Within r2SCAN, La2CoCuGa (P2_1/m) is found to have a density of 6.80 g/cm³.
Within HSE06, La2PbO (P4/nmm) is found to have a density of 7.77 g/cm³ and an energy above competing phases of 10 meV/atom.
amorphous As20Ge20Se33Te27 was studied in r2SCAN+rVV10 (remark: a learned potential made the glass), where its density equals 4.74 g/cm³.
Within r2SCAN, beryllium monoxide (Fm-3m) is found to have a density of 3.489 g/cm³, a mean distance to the nearest neighbour of 1.812 Å, a lattice constant a of 3.624 Å and a shortest distance from Be to another atom of 1.812 Å. Measurements on BeO (P63mc) find a density of 3 g/cm³ (fiber).
amorphous W50Ir40Au10 was studied in r2SCAN (remark: a learned potential made the glass; some cells are partly ordered), where its density equals 19.6 g/cm³.
ErRhSn (P-62m) was studied in r2SCAN, where its density equals 10.53 g/cm³, its energy above competing phases equals -77 meV/atom and its states at Fermi level equals 0.54 per eV per atom.
Within PBEsol, HfW3Pd4Si4 (Pm) is found to have a density of 12.08 g/cm³, a mean distance to the nearest neighbour of 2.456 Å, a lattice constant a of 6.379 Å, a lattice constant b of 3.690 Å, a lattice constant c of 7.409 Å and a β of the conventional cell of 90.77 °.
non-crystalline As19Te8S73 was studied in r2SCAN+rVV10 (remark: a learned potential made the glass), where its density equals 2.900 g/cm³, its Young's modulus equals 13.189 GPa, its mean coordination equals 2.220, its mean bond length equals 2.244 Å and its formation energy equals 0.031 eV/atom.
Within r2SCAN, VCrSi4 (P2) is found to have a density of 4.93 g/cm³.
Within r2SCAN+rVV10, KTh2Ga2Ge2N2 (R-3m) is found to have a density of 6.93 g/cm³, an energy above competing phases of -2 meV/atom, a cohesive energy of 5.14 eV/atom and a states at Fermi level of 0.34 per eV per atom.
Within r2SCAN, SrSnAs (P4/nmm) is found to have a density of 5.14 g/cm³, a cohesive energy of 3.53 eV/atom and a states at Fermi level of 0.294 per eV per atom.
Within r2SCAN, KClF6 (R-3) is found to have a density of 2.78 g/cm³, an energy above competing phases of -38 meV/atom and a cohesive energy of 2.20 eV/atom.
Within r2SCAN, Sc5HfN6 (C2/m) is found to have a density of 5.93 g/cm³, an energy above competing phases of -12 meV/atom, a cohesive energy of 6.80 eV/atom and a states at Fermi level of 0.13 per eV per atom.
PrY3H6 (R-3m) was studied in r2SCANh, where its density equals 4.79 g/cm³ and its energy above competing phases equals 26 meV/atom.
MgBeC (P4/nmm) was studied in r2SCAN, where its density equals 2.77 g/cm³, its energy above competing phases equals 185 meV/atom and its cohesive energy equals 4.33 eV/atom.
Within r2SCAN+rVV10, non-crystalline 32.5La2O3·30.1Nb2O5·37.4BaO (remark: a learned potential made the glass) is found to have a density of 5.327 g/cm³, a Young's modulus of 58.241 GPa, a mean coordination of the cations of 6.353, a mean bond length of 2.384 Å and a formation energy of -3.338 eV/atom.
LiPbCl3 (Cmcm) was studied in r2SCAN+rVV10, where its density equals 4.83 g/cm³, its energy above competing phases equals 9 meV/atom and its cohesive energy equals 3.45 eV/atom.
Cr3Co7Ga6 (P4/mmm) was studied in r2SCAN, where its density equals 8.69 g/cm³, its cohesive energy equals 3.89 eV/atom and its states at Fermi level equals 0.42 per eV per atom.
Fe8Ti3O16 (I-42d) was studied in r2SCAN+U, where its density equals 4.56 g/cm³ and its energy above competing phases equals 118 meV/atom.
In6B (P1) was studied in r2SCAN, where its density equals 6.44 g/cm³, its cohesive energy equals 2.90 eV/atom and its states at Fermi level equals 0.22 per eV per atom.
Within HSE06, BeHg4Te5 (I-4) is found to have a density of 7.479 g/cm³, a mean distance to the nearest neighbour of 2.644 Å, a lattice constant a of 10.05 Å, a lattice constant c of 6.376 Å and a mean distance from Hg to its 4 nearest neighbours of 2.839 Å.
a-Fe62B31C7 was studied in r2SCAN (remark: a learned potential made the glass), where its density equals 6.95 g/cm³.
Within r2SCAN, Ti6C2O (P4_2/mnm) is found to have a density of 4.73 g/cm³, an energy above competing phases of 4 meV/atom, a cohesive energy of 6.31 eV/atom and a states at Fermi level of 0.50 per eV per atom.
TiAl5 (R-3c) was studied in r2SCAN, where its density equals 3.172 g/cm³, its mean distance to the nearest neighbour equals 2.744 Å, its lattice constant a equals 4.980 Å, its lattice constant c equals 26.73 Å and its mean distance from the Ti site to its 12 nearest neighbours equals 2.821 Å.